DFT results

At the r²SCAN+rVV10 level, TlTeBrCl6 in P3m1 shows a unit cell volume of 329.9 Å³, a number of atoms in the cell of 9 and a volume per atom of 36.66 Å³.

At the r2SCAN meta-GGA level, Au7Cu11Si2 in C2 shows a unit cell volume of 554.4 Å³ and a number of formula units Z of 2.

According to PET-OMAD-S (machine-learned potential), AlAs4Ga3 in Pm has a unit cell volume of 364.4 Å³ and a number of formula units Z of 2.

At the TPSS level, CaPtSiN in P4/nmm shows a unit cell volume of 128.4 Å³ and a number of formula units Z of 2.

At the r2SCAN meta-GGA level, In2N in P-3m1 shows a unit cell volume of 51.69 Å³ and a number of atoms in the cell of 3.

At the PBEsol+U level, LaSi2TaO8 in I-4m2 shows a unit cell volume of 282.0 Å³ and a number of formula units Z of 2.

At the DFT (PBE) level, AlInSb2 in Pmm2 shows a unit cell volume of 104.2 Å³ and a number of formula units Z of 1.

At the r2SCAN meta-GGA level, Mg17RhZn11 in Cm shows a unit cell volume (58 atoms) of 1042 Å³.

According to r2SCAN meta-GGA, Mg2Rh5BeB2 in P4/mbm has a unit cell volume (Z = 2) of 239.6 Å³ and a volume per atom of 11.98 Å³.

At the r2SCAN meta-GGA level, SiTi5 in R32 shows a unit cell volume (hexagonal axes, Z = 3) of 291.1 Å³.

According to rVV10, 1T-titanium ditelluride has a unit cell volume of 83.96 Å³, a number of atoms in the cell of 3 and a volume per atom of 27.99 Å³.

According to MS-PBEl, FeGa2Nb2 in P4/mbm has a unit cell volume (10 atoms) of 155.6 Å³ and a volume per atom of 15.56 Å³.